DFT results

1. Ti2VO4 in Fdd2: DFT-HSE06 volume of the unit cell 586.3 Å³, number of atoms in the cell 56